Calculated properties

InAs0.375P0.625/In0.9375Ga0.0625As0.1875P0.8125 on GaAs0.3125Sb0.6875(110)
functional: HSE06+SOC
CBO (second layer − the first layer): 0.027 eV
VBO (first layer − the second layer): 0.072 eV
computed bandgap of the first layer: 0.928 eV
computed bandgap of the second layer: 1.027 eV

TaFe₄Ga in F4̄3m
functional: r2SCAN
Ta-site Vzz: 0.00 ×10²¹ V/m²
Fe-site Vzz: -9.33 ×10²¹ V/m²
EFG asymmetry parameter η at the Fe site: 0.00
Ga-site Vzz: 0.00 ×10²¹ V/m²

amorphous Ti57Cu33B10
functional: r2SCAN
remark: a learned potential made the glass
dens.: 5.79 g/cm³

BaCu₂P₂Se₆ in P1̄
functional: r2SCAN+rVV10
distance to the convex hull: 107 meV per atom
E_coh: 3.62 eV per atom
mass per unit volume: 4.69 g/cm³

ScPd₅Zn₄ in P4/mmm, (110) slab, 9.0 Å thick film
functional: PET-OMAD-S (machine-learned potential)
E_surf: 1.16 J m-2

bilayer with WTe₂ on top of ZrSe₂
functional: r2SCAN+rVV10
remark: unreliable, as it has next to no gap
areal binding energy: 16.1 meV/Å²
interlayer distance: 3.60 Å
interface dipole Δ: -0.234 eV

ZnFeIrO₆ in P3̄1c
functional: r2SCAN
atomic volume: 10.3 A^3/atom

RhPt₈Pd₂ in C2/m, (001) slab, 17.8 Å thick film
functional: HSE06
remark: doubtful: it includes the strain energy of another functional's geometry
E_surf: 1.86 J m-2